{"formula": "Hf2ZrAu6", "sg": "C2/m", "xc": "r2SCAN meta-GGA", "450 nm reflectance [%]": 45, "550 nm reflectance [%]": 48, "633 nm reflectance [%]": 48, "650 nm reflectance [%]": 48}
{"formula": "orthorhombic Hf-Nb-Al compound HfNbAl", "sg": "Imma", "xc": "r2SCAN meta-GGA", "450 nm reflectance [%]": 56, "550 nm reflectance [%]": 57, "633 nm reflectance [%]": 58, "650 nm reflectance [%]": 58}
{"formula": "NbFeP", "sg": "Pnma", "xc": "r2SCAN meta-GGA", "450 nm reflectance [%]": 52, "550 nm reflectance [%]": 56, "633 nm reflectance [%]": 58, "650 nm reflectance [%]": 58}
{"formula": "tetragonal calcium palladium germanide CaPd₂Ge₂", "sg": "P4/nmm", "xc": "r2SCAN meta-GGA", "450 nm reflectance [%]": 49, "550 nm reflectance [%]": 68, "633 nm reflectance [%]": 72, "650 nm reflectance [%]": 73}
{"formula": "Co2PdSe4", "sg": "Fd-3m", "xc": "r2SCAN meta-GGA", "450 nm reflectance [%]": 45, "550 nm reflectance [%]": 51, "633 nm reflectance [%]": 48, "650 nm reflectance [%]": 48}
{"formula": "hexagonal niobium gold tin carbide Nb₄AuSnC₂", "sg": "P6̄m2", "xc": "r2SCAN meta-GGA", "450 nm reflectance [%]": 50, "550 nm reflectance [%]": 48, "633 nm reflectance [%]": 53, "650 nm reflectance [%]": 55}
{"formula": "monoclinic zirconium beryllium phosphide Zr₂BeP", "sg": "P2₁/m", "xc": "r2SCAN meta-GGA", "450 nm reflectance [%]": 43, "550 nm reflectance [%]": 45, "633 nm reflectance [%]": 48, "650 nm reflectance [%]": 49}
{"formula": "Y4Al5Si2", "sg": "P2/m", "xc": "r2SCAN meta-GGA", "450 nm reflectance [%]": 52, "550 nm reflectance [%]": 51, "633 nm reflectance [%]": 54, "650 nm reflectance [%]": 54}
{"formula": "orthorhombic Zr-Ga-Al compound ZrGa₃Al₂", "sg": "Cmmm", "xc": "r2SCAN meta-GGA", "450 nm reflectance [%]": 65, "550 nm reflectance [%]": 60, "633 nm reflectance [%]": 62, "650 nm reflectance [%]": 63}
{"formula": "tetragonal V-Rh compound V₈Rh", "sg": "I4/mmm", "xc": "r2SCAN meta-GGA", "450 nm reflectance [%]": 54, "550 nm reflectance [%]": 57, "633 nm reflectance [%]": 62, "650 nm reflectance [%]": 63}
{"formula": "Sr2Pt3ZnGa4", "sg": "P-4m2", "xc": "r2SCAN meta-GGA", "450 nm reflectance [%]": 61, "550 nm reflectance [%]": 62, "633 nm reflectance [%]": 65, "650 nm reflectance [%]": 65}
{"formula": "orthorhombic HfZr₂PdCu₂Al₃", "sg": "Amm2", "xc": "r2SCAN meta-GGA", "450 nm reflectance [%]": 51, "550 nm reflectance [%]": 52, "633 nm reflectance [%]": 53, "650 nm reflectance [%]": 54}
{"formula": "hexagonal ordered Ba₀.₅Sr₀.₅Cu", "sg": "P6̄m2", "xc": "r2SCAN+rVV10", "450 nm reflectance [%]": 42, "550 nm reflectance [%]": 57, "633 nm reflectance [%]": 69, "650 nm reflectance [%]": 69}
{"formula": "LaPtP", "sg": "P63/mmc", "xc": "r2SCAN meta-GGA", "450 nm reflectance [%]": 39, "550 nm reflectance [%]": 37, "633 nm reflectance [%]": 41, "650 nm reflectance [%]": 42}
{"formula": "Mg4AgAu", "sg": "C2/m", "xc": "r2SCAN meta-GGA", "450 nm reflectance [%]": 79, "550 nm reflectance [%]": 77, "633 nm reflectance [%]": 76, "650 nm reflectance [%]": 76}
{"formula": "Mn2Co", "sg": "I4/mmm", "xc": "r2SCAN meta-GGA", "450 nm reflectance [%]": 56, "550 nm reflectance [%]": 53, "633 nm reflectance [%]": 51, "650 nm reflectance [%]": 51}
{"formula": "tetragonal Bi₃Ni₁₈AsS₁₆", "sg": "I4/mmm", "xc": "r2SCAN meta-GGA", "450 nm reflectance [%]": 45, "550 nm reflectance [%]": 55, "633 nm reflectance [%]": 57, "650 nm reflectance [%]": 56}
{"formula": "ZnGa5Al6", "sg": "C2/m", "xc": "r2SCAN meta-GGA", "450 nm reflectance [%]": 93, "550 nm reflectance [%]": 92, "633 nm reflectance [%]": 92, "650 nm reflectance [%]": 92}
{"formula": "tetragonal Ba-Ca-Ga-Sn compound Ba₂CaGa₃Sn₄", "sg": "P4̄m2", "xc": "r2SCAN meta-GGA", "450 nm reflectance [%]": 54, "550 nm reflectance [%]": 56, "633 nm reflectance [%]": 57, "650 nm reflectance [%]": 57}
{"formula": "Ba3YSe4", "sg": "Cmmm", "xc": "r2SCAN+rVV10", "450 nm reflectance [%]": 16, "550 nm reflectance [%]": 11, "633 nm reflectance [%]": 8, "650 nm reflectance [%]": 7}
{"formula": "monoclinic Mg-Au-Ga compound Mg₈Au₂Ga", "sg": "C2/m", "xc": "r2SCAN meta-GGA", "450 nm reflectance [%]": 74, "550 nm reflectance [%]": 76, "633 nm reflectance [%]": 78, "650 nm reflectance [%]": 78}
{"formula": "orthorhombic Ag-Zn-Al compound AgZnAl", "sg": "Imm2", "xc": "r2SCAN meta-GGA", "450 nm reflectance [%]": 71, "550 nm reflectance [%]": 76, "633 nm reflectance [%]": 77, "650 nm reflectance [%]": 77}
{"formula": "monoclinic ordered In₀.₂Ga₀.₆Al₀.₂", "sg": "C2/m", "xc": "r2SCAN meta-GGA", "450 nm reflectance [%]": 86, "550 nm reflectance [%]": 85, "633 nm reflectance [%]": 84, "650 nm reflectance [%]": 84}
{"formula": "orthorhombic La-Mg-Ni compound La₂MgNi₂", "sg": "Cmmm", "xc": "r2SCAN meta-GGA", "450 nm reflectance [%]": 54, "550 nm reflectance [%]": 57, "633 nm reflectance [%]": 57, "650 nm reflectance [%]": 59}